| crystal | symmetry | theory | result |
|---|---|---|---|
| Ni$_{6}$PtCo$_{2}$Fe$_{3}$ | Pm | DFT (PBEsol) | volume of the conventional unit cell (12 atoms) 132.3 Å³ |
| SnGa$_{2}$MnO$_{6}$ | P-6m2 | SevenNet-0 (machine-learned potential) | volume of the conventional unit cell 123.0 Å³; number of atoms in the cell 10; volume per atom 12.30 Å³ |
| Hf$_{4}$Si$_{2}$CN | P-3m1 | r2SCAN+D3(BJ)-ATM | volume of the conventional unit cell 119.9 Å³; number of atoms in the cell 8 |
| KAuO2 | P21/c | DFT (r2SCAN) | volume of the conventional unit cell 128.6 Å³; number of atoms in the cell 8; volume per atom 16.08 Å³ |
| Bi$_{2}$PbF$_{8}$ | C2/m | DFT (r2SCAN) | volume of the conventional unit cell (22 atoms) 320.1 Å³ |
| MoCs$_{10}$As$_{14}$O$_{2}$S$_{2}$I$_{2}$ | P1 | DFT (r2SCAN) | volume of the conventional unit cell (31 atoms) 1281 Å³ |
| AlGdO$_{3}$ | R-3c | DFT (PBE) | volume of the conventional unit cell (hexagonal axes) 317.1 Å³; number of formula units Z 6; volume per atom 10.57 Å³ |
| YPO$_{4}$ | Cmcm | DFT (r2SCAN) | volume of the conventional unit cell 290.4 Å³; number of atoms in the cell 24 |